* Ca3Ga2Hf2O12Si (I4_1/acd, #142): r²SCAN net magnetization 0.00 μ_B/atom
* scandium indium aluminum nitride (ScIn2AlN4) (R-3m, #166), +1.2% biaxial strain in the (0001) plane: PBEsol on HSE06 bands+SOC isotropically averaged electron mobility μ_e at room temperature 839.3 cm² V⁻¹ s⁻¹, average electron mobility in the strained plane at room temperature 801.1 cm² V⁻¹ s⁻¹, out-of-plane electron mobility at room temperature under in-plane strain 915.8 cm² V⁻¹ s⁻¹, orientation-averaged mobility of holes at room temperature 49.65 cm² V⁻¹ s⁻¹, mean mobility of holes parallel to the strained plane at room temperature 30.75 cm² V⁻¹ s⁻¹, hole mobility perpendicular to the strained plane at room temperature 87.44 cm² V⁻¹ s⁻¹
* GeMnS3 (P2_1/c, #14): r2SCAN+rVV10 calculated band gap 1.79 eV
* BaAlSiH (P3m1): r2SCAN shifted to the HSE06 gap n(E ⊥ c) at 589 nm 4.44, real part of the refractive index for E ∥ c at 589 nm 3.71